Computed values

| crystal | space group | case | method | result |
|---|---|---|---|---|
| ZrV₂N | P4/nmm, #129 | - | r²SCAN | lowest optical phonon at the zone centre (negative if imaginary) 89.89 cm⁻¹ |
| LiAgCu | Imm2, #44 | - | SevenNet-l3i5 (machine-learned potential) | lowest optical phonon at the zone centre (negative if imaginary) 101.1 cm⁻¹ |
| Zr₅TiSn₂ | I4/mmm, #139 | +3% [001]/[110] shear strain | GGA-PBEsol | lowest optical phonon at the zone centre (negative if imaginary) 21.35 cm⁻¹ |
| LuRhF₆ | R-3, #148 | - | r²SCAN | lowest optical phonon at the zone centre (negative if imaginary) 123.0 cm⁻¹; mean electronic relative permittivity 2.642; long-wavelength refractive index (mean over directions) 1.625 |
| TiIr | Cmmm, #65 | - | optB86b-vdW | lowest optical phonon at the zone centre (negative if imaginary) 97.78 cm⁻¹ |
| MgMoN2 | P63/mmc | +2.25% shear strain between [0001] and [11-20] | r²SCAN | lowest optical phonon at the zone centre (negative if imaginary) 122.5 cm⁻¹; mean electronic relative permittivity 11.17; long-wavelength refractive index (mean over directions) 3.342 |
| NbCu | Cmcm, #63 | - | MACE-MPA-0 (machine-learned potential) | lowest optical phonon at the zone centre (negative if imaginary) 69.14 cm⁻¹ |
| C₁₄H₁₀N₂ | P2₁/c, #14 | P = 0.5 GPa | HSE06+D3(BJ) | lowest optical phonon at the zone centre (negative if imaginary) 55.99 cm⁻¹ |
| Ba₄ZnCd | Cmmm, #65 | -4.5% (001) biaxial strain, out-of-plane dimension fixed | HSE | lowest optical phonon at the zone centre (negative if imaginary) 31.43 cm⁻¹ |
| LaCo₂SiGe | I4mm, #107 | - | r²SCAN | lowest optical phonon at the zone centre (negative if imaginary) 141.9 cm⁻¹ |
| SrGaH₅ | P2₁, #4 | - | r²SCAN | lowest optical phonon at the zone centre (negative if imaginary) 51.22 cm⁻¹; mean electronic relative permittivity 3.844; long-wavelength refractive index (mean over directions) 1.960 |
| Al₄As₃Sb | Pmm2, #25 | - | PET-OMAD-S (machine-learned potential) | lowest optical phonon at the zone centre (negative if imaginary) 66.10 cm⁻¹; mean lattice thermal conductivity at 300 K 34.57 W/(m K); mean lattice thermal conductivity at 300 K with a single isotope of each element 34.91 W/(m K) |
| Cu2CdSiSSe3 | Cm | -1.6% uniaxial strain along [100] | r²SCAN | lowest optical phonon at the zone centre (negative if imaginary) 49.27 cm⁻¹ |
| MoAg₈ | I4/mmm, #139 | - | SevenNet-l3i5 (machine-learned potential) | lowest optical phonon at the zone centre (negative if imaginary) 81.77 cm⁻¹ |
| HgMg₂S₂Se | P3m1, #156 | - | GGA-PBEsol | lowest optical phonon at the zone centre (negative if imaginary) 31.48 cm⁻¹ |
| Na₂CN₂ (disodium cyanamide) | C2/m, #12 | - | GGA-PBEsol | lowest optical phonon at the zone centre (negative if imaginary) 128.1 cm⁻¹; mean electronic relative permittivity 2.778; long-wavelength refractive index (mean over directions) 1.667 |